BeAlH5 (P21, No. 4) by DFT-r2SCAN → energy of formation -0.07 eV/atom
ZrVI6 (P-31m, No. 162) by rVV10 (remark: not the ground state) → energy of formation -1.13 eV/atom
Cs2NaRuCl6 (P-3m1, No. 164) by r²SCAN+rVV10 → energy of formation -1.76 eV/atom
Ni2Cu4Al9 (P-3m1, No. 164) by optB88-vdW (remark: doubtful: it includes the strain energy of another functional's geometry) → energy of formation -0.36 eV/atom